{"formula": "Zr8RhPd3", "sg": "P4/mmm", "xc": "DFT (r2SCAN)", "SC gap [meV]": 0.14, "superconducting gap spread [%]": 80, "λL [nm]": 60, "coherence length ξ [nm]": 430, "renormalized Sommerfeld coefficient γ0(1 + λep) [mJ/(K² mol of formula units)]": 29, "electronic density of states N(EF) for both spin directions [per eV per atom]": 0.68}
{"formula": "AlPtZr", "sg": "P6̄2m", "xc": "PBEsol + SOC", "SC gap [meV]": 0.33, "superconducting gap spread [%]": 66, "λL [nm]": 89, "coherence length ξ [nm]": 110, "renormalized Sommerfeld coefficient γ0(1 + λep) [mJ/(K² mol of formula units)]": 7.3, "electronic density of states N(EF) for both spin directions [per eV per atom]": 0.64}
{"formula": "C₂NiY", "sg": "Amm2", "xc": "DFT (r2SCAN)", "SC gap [meV]": 0.32, "superconducting gap spread [%]": 40, "λL [nm]": 76, "coherence length ξ [nm]": 180, "renormalized Sommerfeld coefficient γ0(1 + λep) [mJ/(K² mol of formula units)]": 3.8, "electronic density of states N(EF) for both spin directions [per eV per atom]": 0.26}